ThCr2Si2-type Ru2BaAs2 by r2SCAN → total magnetic moment per formula unit 0.00 μ_B